Rb2(N3)I (P4/mbm)
functional: r2SCAN+rVV10
phonon cut-off frequency ν_max: 2129 cm⁻¹
highest LO phonon frequency at Γ: 2129 cm⁻¹
mean phonon frequency: 342 cm⁻¹
Debye temperature from the first moment of the phonon density of states: 657 K
widest gap in the phonon density of states: 741 cm⁻¹
vibrational energy at 0 K: 63.7 meV/atom

CaLa2VO6 (P21/c)
functional: r2SCAN+U
phonon cut-off frequency ν_max: 680 cm⁻¹
mean phonon frequency: 308 cm⁻¹
Debye temperature from the first moment of the phonon density of states: 590 K
widest gap in the phonon density of states: 20 cm⁻¹
vibrational energy at 0 K: 57.2 meV/atom
heat capacity per unit mass at constant volume and 298 K: 0.437 kJ/(kg K)

RbZn2(HPO4)(PO4) (P-1)
functional: DFT (r2SCAN)
phonon cut-off frequency ν_max: 3094 cm⁻¹
highest LO phonon frequency at Γ: 3094 cm⁻¹
mean phonon frequency: 526 cm⁻¹
Debye temperature from the first moment of the phonon density of states: 1009 K
widest gap in the phonon density of states: 1696 cm⁻¹
vibrational energy at 0 K: 97.8 meV/atom

SrPd3O4 (Pm-3n)
functional: DFT (r2SCAN)
remark: may be too low, without LO-TO splitting
phonon cut-off frequency ν_max: 542 cm⁻¹

BaCr2(P2O7)2 (P-1)
functional: r2SCAN+U
phonon cut-off frequency ν_max: 1287 cm⁻¹
highest LO phonon frequency at Γ: 1283 cm⁻¹
mean phonon frequency: 514 cm⁻¹
Debye temperature from the first moment of the phonon density of states: 987 K
widest gap in the phonon density of states: 136 cm⁻¹
vibrational energy at 0 K: 95.6 meV/atom

K6CuSi2O8 (P-1)
functional: DFT (r2SCAN)
phonon cut-off frequency ν_max: 987 cm⁻¹
highest LO phonon frequency at Γ: 987 cm⁻¹
mean phonon frequency: 329 cm⁻¹
Debye temperature from the first moment of the phonon density of states: 630 K
widest gap in the phonon density of states: 206 cm⁻¹
vibrational energy at 0 K: 61.1 meV/atom

BeS (R3m)
functional: DFT (r2SCAN)
phonon cut-off frequency ν_max: 674 cm⁻¹
highest LO phonon frequency at Γ: 674 cm⁻¹
mean phonon frequency: 406 cm⁻¹
Debye temperature from the first moment of the phonon density of states: 779 K
widest gap in the phonon density of states: 123 cm⁻¹
vibrational energy at 0 K: 75.5 meV/atom

LuCuS2 (P3m1)
functional: DFT (r2SCAN)
phonon cut-off frequency ν_max: 360 cm⁻¹
highest LO phonon frequency at Γ: 360 cm⁻¹
mean phonon frequency: 184 cm⁻¹
Debye temperature from the first moment of the phonon density of states: 354 K
widest gap in the phonon density of states: 51 cm⁻¹
vibrational energy at 0 K: 34.3 meV/atom

Cs(O2)4 (C2/m)
functional: DFT (r2SCAN)
remark: may be too low, without LO-TO splitting
phonon cut-off frequency ν_max: 1514 cm⁻¹

CuInSiTe4 (I-4)
functional: r2SCAN+rVV10
phonon cut-off frequency ν_max: 370 cm⁻¹
highest LO phonon frequency at Γ: 360 cm⁻¹
mean phonon frequency: 141 cm⁻¹
Debye temperature from the first moment of the phonon density of states: 270 K
widest gap in the phonon density of states: 123 cm⁻¹
vibrational energy at 0 K: 26.1 meV/atom

Ba3Si2B6O16 (P-1)
functional: DFT (r2SCAN)
phonon cut-off frequency ν_max: 1457 cm⁻¹
highest LO phonon frequency at Γ: 1448 cm⁻¹
mean phonon frequency: 567 cm⁻¹
Debye temperature from the first moment of the phonon density of states: 1088 K
widest gap in the phonon density of states: 103 cm⁻¹
vibrational energy at 0 K: 105.4 meV/atom

CaAl2SiN4 (Pmn21)
functional: DFT (r2SCAN)
phonon cut-off frequency ν_max: 971 cm⁻¹
highest LO phonon frequency at Γ: 971 cm⁻¹
mean phonon frequency: 499 cm⁻¹
Debye temperature from the first moment of the phonon density of states: 957 K
widest gap in the phonon density of states: 0 cm⁻¹
vibrational energy at 0 K: 92.8 meV/atom